Computed values

With self-consistent phonons (a learned potential corrected by r²SCAN+rVV10, on DFT's structure as the potential relaxed it when warm), we obtain for rhombohedral RbRhTe2 in R-3m (temperature: 300) a vibrational free energy at 300 K by SCPH in a potential corrected to r2SCAN of -48.5 meV per atom, a vibrational entropy at 300 K by SCPH in a potential corrected to r2SCAN of 164.8 J/(mol K) and a temperature from which it is stable by SCPH in a potential corrected to r2SCAN of 0.0 K.
Calculations on orthorhombic CaLaO2I in Cmcm (temperature: 300) with self-consistent phonons (a learned potential corrected by r²SCAN, on DFT's structure as the potential relaxed it when warm) yield a vibrational free energy at 300 K by SCPH in a potential corrected to r2SCAN of -8.7 meV per atom and a vibrational entropy at 300 K by SCPH in a potential corrected to r2SCAN of 156.5 J/(mol K).
With self-consistent phonons (a learned potential corrected by r²SCAN, on DFT's structure as the potential relaxed it when warm), we obtain for rhombohedral Cu2InGaO4 in R-3m (temperature: 300) a vibrational free energy at 300 K by SCPH in a potential corrected to r2SCAN of 25.6 meV per atom, a vibrational entropy at 300 K by SCPH in a potential corrected to r2SCAN of 183.2 J/(mol K) and a temperature from which it is stable by SCPH in a potential corrected to r2SCAN of 0.0 K.
With self-consistent phonons (a learned potential corrected by r²SCAN, on DFT's structure as the potential relaxed it when warm), we obtain for rhombohedral Ca3SiO in R-3m (temperature: 300) a vibrational free energy at 300 K by SCPH in a potential corrected to r2SCAN of -0.8 meV per atom and a vibrational entropy at 300 K by SCPH in a potential corrected to r2SCAN of 137.5 J/(mol K).